Pb4Cu2Se5 (space group P-3m1); r2SCAN; unit cell volume (Z = 1) 281.9 Å³